Zr2Te5 [C2/m, no. 12] by r²SCAN+rVV10 -> density ρ 6.02 g/cm^3, ΔE vs. competing phases 26 meV atom⁻¹, E_coh 4.40 eV atom⁻¹, DOS at E_F 0.05 per eV per atom
C12H8CuIN4 [P-1] by r²SCAN+rVV10 -> distance to the convex hull 280 meV atom⁻¹, E_coh 5.15 eV atom⁻¹, density ρ 2.15 g/cm^3, ΔE_f with SOC 0.082 eV atom⁻¹
SrCaZnAsP [Cmc2_1, no. 36] by r²SCAN + spin-orbit coupling (remark: The undoped crystal's own electrons and holes change the coefficient by 10 μV/K or more up to 10¹⁸ per cm³ at 900 K, and the second set's often at heavier doping and lower temperature too. Those values hang on the gap, and on giving electrons and holes the same relaxation time. r2SCAN usually makes a gap too narrow. HSE06 gives these bands a gap of 1.39 eV) -> undoped a-axis Seebeck coefficient at 600 K -475 μV K⁻¹, undoped a-axis Seebeck coefficient at 900 K -356 μV K⁻¹, Seebeck coefficient S_b of the undoped material at 600 K 273 μV K⁻¹, Seebeck coefficient S_b of the undoped material at 900 K 239 μV K⁻¹, undoped c-axis Seebeck coefficient at 600 K 162 μV K⁻¹, undoped c-axis Seebeck coefficient at 900 K 98 μV K⁻¹
CrTaO4 [Cmmm, no. 65] by r²SCAN+U shifted to the HSE06 gap -> calculated onset–gap separation (E_onset − E_gap) 1.18 eV, direct optical absorption onset E_onset at 10 μm⁻¹ 4.58 eV, absorption coefficient at 589 nm from direct transitions 0.00 per μm, limiting efficiency of a 0.5-micrometre-thick solar cell based on the direct absorption spectrum 0.3 %